Simulation summary

formula; symmetry; system; functional; result
triclinic ordered LiIn0.5Al0.5Se0.5S1.5; P1; +1.6% (001) biaxial strain; HSE06 hybrid DFT; lowest zone-center optical phonon frequency (negative if imaginary) 92.10 cm^-1
c-indium oxide; -; -; an optimally tuned hybrid (PBE-based); "SR exact-exchange weight from optimal tuning 21.9 %; WF spread Ω for the orbital used to tune the hybrid 1.40 Å²"
Li4Pb3O8; R-3m; -; r2SCAN meta-GGA; electron band mass 0.38 m_e
monoclinic benzenesulfonamide; Pc; -; r2SCAN+rVV10; "energy above hull (E_hull) 222 meV/atom; E_coh per atom 4.74 eV/atom; mass density 1.61 g/cm3"